{"formula": "Hg3ZnS4", "sg": "Cm", "xc": "r²SCAN", "unit cell volume [Å³]": 387.8, "number of formula units Z": 2}
{"formula": "V2MoTe6", "sg": "C2/m", "xc": "r2SCAN+rVV10", "cell volume V (18 atoms) [Å³]": 455.6}